DFT results

At the r²SCAN level, Mn$_{2}$Pd$_{8}$Al in C2/m shows an elastic stiffness constant C$_{46}$ of -0.4 GPa.
According to vdW-DF2, a nitrogen substitutional on oxygen in SrZnO$_{2}$ in P3$_{1}$21 (1-in-18 replacement) has a net spin magnetisation per cell of 1 μB and a highest spin magnetic moment among all atomic sites of 0.500 μB.
At the r²SCAN level, HgMg$_{2}$S$_{2}$Se in P3m1 shows a volume of 25 Å3/atom.
At the r²SCAN level, Ca2Ni3GaGe4 in P-4m2 shows a C$_{abs}$/V of a small sphere in water (400–700 nm) of 21 μm²/μm³ and a C$_{abs}$/V of a small sphere in water (700–1350 nm) of 7.3 μm²/μm³.
According to r²SCAN, Ag$_{2}$ZnIn in P4/mmm has an elastic stiffness constant C$_{11}$ of 94.9 GPa, an elastic stiffness constant C$_{12}$ of 87.2 GPa, an elastic stiffness constant C$_{13}$ of 67.9 GPa, an elastic stiffness constant C$_{33}$ of 99.3 GPa, an elastic stiffness constant C$_{44}$ of 29.0 GPa and an elastic stiffness constant C$_{66}$ of 41.6 GPa.
According to r²SCAN, ZrAuGa in P-6m2 has a G-modulus of 70 GPa and a Young modulus of 180 GPa.
According to PBEsol, CaPbWO$_{6}$ in P312 has a bulk modulus K of 91 GPa.
According to r²SCAN, ScCu2Zn10 in Fmmm has an occupation n_3d per Sc atom of 2.3, a centre of gravity of the occupied Sc 3d states with respect to the Fermi energy of -1.53 eV, an occupation n_3d per Cu atom of 9.8, a centre of gravity of the occupied Cu 3d states with respect to the Fermi energy of -3.42 eV, an occupation n_3d per Zn atom of 10 and a centre of gravity of the occupied Zn 3d states with respect to the Fermi energy of -7.69 eV.
According to r²SCAN, Zr$_{3}$Te in P2$_{1}$/m has a V$_{zz}$(Te) of -9.66 ×10²¹ V/m² and an electric field gradient asymmetry η at the tellurium nucleus of 0.63.
According to r²SCAN, Ca$_{8}$Mg$_{2}$Ir in C2/m has an ε′(633 nm) of -6.6 and an absorptive part ε$_{2}$ of the complex permittivity for 633 nm light of 6.9.
According to r2SCAN+rVV10 shifted to the HSE06 gap, BaSrMgAsP in Cmc2$_{1}$ has a refractive index n along [100] at λ = 589 nm of 3.15, a refractive index n along [010] at λ = 589 nm of 3.26 and an index of refraction for c-polarized light (589 nm) of 3.30.
According to r²SCAN, ordered Hf$_{0.5}$Ti$_{0.5}$VN$_{2}$ in Pmm2 has a ΔH$_{f}$ of -1.6 eV/atom.
According to HSE06+SOC, electrons in GeAs$_{4}$Se$_{8}$ in F-43m has a thermopower S with 1e+18 carriers/cm³ at 300 K of -409 μV K⁻¹, a thermopower S with 1e+19 carriers/cm³ at 300 K of -218 μV K⁻¹, a thermopower S with 1e+20 carriers/cm³ at 300 K of -78 μV K⁻¹ and a thermopower S with 1e+21 carriers/cm³ at 300 K of -19 μV K⁻¹.
According to the RPA on formation and cohesion (on r2SCAN's orbitals), Al$_{2}$ZrO$_{5}$ in Pmmn has a RPA cohesive energy of 6.47 eV/atom.
At the r²SCAN level, Y$_{6}$Sn$_{2}$ON in Fm-3m shows a shortest Y–N distance of 2.37 Å, a shortest Y–O distance of 2.41 Å and a shortest Y–Sn distance of 3.38 Å.
At the PBEsol level, Sc$_{3}$Pt$_{2}$ in P-3m1 shows a bulk modulus K of 118 GPa.